DFT results

At the WC level, 4H-Ag [P63/mmc] shows a cell volume (4 atoms) of 67.02 Å³ and a volume per atom of 16.76 Å³.
At the r2SCAN meta-GGA level, monoclinic BaSr₃Mg₂As₄ [Cm] shows a cell volume of 598.0 Å³ and a number of atoms in the cell of 20.
According to r²SCANh, monoclinic Hg₂CdSe₃ [Cc] has a cell volume of 697.7 Å³ and a number of formula units Z of 4.
At the GGA-PBEsol level, purple plague (AuAl₂) [Fm3̄m] shows a cell volume (Z = 4) of 216.2 Å³.